First-principles data

[DFT (r2SCAN)] ordered NbAs0.5P0.5 (space group Cm): atomic volume = 16.7 Å³/atom